1. TlMnF3 [Pm-3m]: r²SCAN+U Bader partial charge averaged over Tl sites 0.88 e, Bader partial charge averaged over Mn sites 1.65 e, Bader partial charge averaged over F sites -0.84 e
2. ScCuB4 [Pbam]: r2SCAN meta-GGA Bader partial charge averaged over Sc sites 1.71 e, Bader partial charge averaged over Cu sites 0.32 e, Bader partial charge averaged over B sites -0.51 e
3. La$_2$Ni$_4$AgGe$_3$ [P$\bar{4}$m2]: r2SCAN meta-GGA Bader partial charge averaged over La sites 1.56 e, Bader partial charge averaged over Ni sites -0.37 e, Bader partial charge averaged over Ag sites -0.34 e, Bader partial charge averaged over Ge sites -0.44 e
4. Zr$_2$MnFe$_3$ [R$\bar{3}$m]: r2SCAN meta-GGA Bader partial charge averaged over Zr sites 1.28 e, Bader partial charge averaged over Mn sites -0.41 e, Bader partial charge averaged over Fe sites -0.72 e
5. Ca$_2$Au$_2$Sb [Immm]: r²SCAN+rVV10 Bader partial charge averaged over Ca sites 1.41 e, Bader partial charge averaged over Au sites -1.09 e, Bader partial charge averaged over Sb sites -0.65 e
6. Y2AgZn3Ga4 [P-4m2]: r2SCAN meta-GGA Bader partial charge averaged over Y sites 1.67 e, Bader partial charge averaged over Ag sites -0.62 e, Bader partial charge averaged over Zn sites -0.36 e, Bader partial charge averaged over Ga sites -0.41 e
7. PtAgAu$_2$Sn$_6$ [P2$_1$/c]: r2SCAN meta-GGA Bader partial charge averaged over Pt sites -1.16 e, Bader partial charge averaged over Ag sites -0.32 e, Bader partial charge averaged over Au sites -0.79 e, Bader partial charge averaged over Sn sites 0.51 e
8. NbMnGa [Imma]: r2SCAN meta-GGA Bader partial charge averaged over Nb sites 0.63 e, Bader partial charge averaged over Mn sites -0.07 e, Bader partial charge averaged over Ga sites -0.57 e
9. Sr$_2$PdAu$_3$Bi$_4$ [P$\bar{4}$m2]: r²SCAN+rVV10 Bader partial charge averaged over Sr sites 1.46 e, Bader partial charge averaged over Pd sites -0.56 e, Bader partial charge averaged over Au sites -0.86 e, Bader partial charge averaged over Bi sites 0.06 e
10. Tb$_2$Fe$_{17}$N$_3$ [R$\bar{3}$m]: r2SCAN meta-GGA Bader partial charge averaged over Tb sites 1.68 e, Bader partial charge averaged over Fe sites 0.07 e, Bader partial charge averaged over N sites -1.51 e
11. Sc$_2$NiOs$_3$ [R$\bar{3}$m]: r2SCAN meta-GGA Bader partial charge averaged over Sc sites 1.61 e, Bader partial charge averaged over Ni sites -0.35 e, Bader partial charge averaged over Os sites -0.96 e
12. La$_2$Pd$_4$AgAs$_3$ [P$\bar{4}$m2]: r2SCAN meta-GGA Bader partial charge averaged over La sites 1.66 e, Bader partial charge averaged over Pd sites -0.45 e, Bader partial charge averaged over Ag sites -0.09 e, Bader partial charge averaged over As sites -0.47 e
13. CaAc$_2$PtO$_6$ [P2$_1$/c]: r2SCAN meta-GGA Bader partial charge averaged over Ca sites 1.53 e, Bader partial charge averaged over Pt sites 1.55 e, Bader partial charge averaged over Ac sites 2.27 e, Bader partial charge averaged over O sites -1.27 e
14. Ta3Sb2S6 [P63/mcm]: r2SCAN meta-GGA Bader partial charge averaged over Ta sites 1.70 e, Bader partial charge averaged over Sb sites 0.49 e, Bader partial charge averaged over S sites -1.02 e
15. Rh3Pd2Pt4 [C2/m]: r2SCAN meta-GGA Bader partial charge averaged over Rh sites 0.21 e, Bader partial charge averaged over Pd sites 0.04 e, Bader partial charge averaged over Pt sites -0.18 e
16. Sr4RhCl3 [P2/c]: r²SCAN+rVV10 Bader partial charge averaged over Sr sites 1.34 e, Bader partial charge averaged over Rh sites -2.57 e, Bader partial charge averaged over Cl sites -0.93 e